DFT results

| Compound | Space group | Functional | Remark | Magnetic moment [μB per formula unit] |
|---|---|---|---|---|
| Rb2Ni(SeO4)2·6H2O | P21/c | r²SCAN+U | - | 2.00 |
| BaSeS | C2 | r²SCAN+rVV10 | - | 0.00 |
| Ru4SnGe3 | R3 | r2SCAN | - | 0.00 |
| InMnRh2 | P4/mmm | HSE06 | - | 5.00 |
| Fe2H3P3O9 | P63/m | r²SCAN+rVV10 | not the ground state | 10.00 |
| GeS2 | P42/nmc | r2SCAN | - | 0.00 |
| OsLiO4 | P-1 | r2SCAN | - | 0.00 |
| LaPd2Ga | Cmcm | PBE | - | 0.00 |